Simulation summary

revPBE predicts that FeMnNiPt (space group P3m1) (remark: doubtful) has a magnetic moment per formula unit of 0.33 μB. r²SCAN gives V2S3 (space group P6322) a total magnetic moment of 1.0 μB per formula unit. r2SCAN+rVV10 gives GdI6La (space group R-3) a total spin moment per formula unit of 7.00 μB. TM gives TlCuF3 (space group Pm-3m) a net moment of 1.0 μB/formula unit. GGA-PBE predicts that Mo2ReS8W (space group P3m1) has a total spin moment of 0.00 μB per formula unit. r2SCAN+rVV10 predicts that PbGeTe3 (space group R-3) has a total magnetic moment per formula unit of 0.00 μB. r2SCANh predicts that AcBaGaO6Ti (space group F-43m) has a net moment of 0.00 μB/formula unit. r²SCAN gives CVZn (space group P2/m) a magnetic moment of 0.00 μB/formula unit.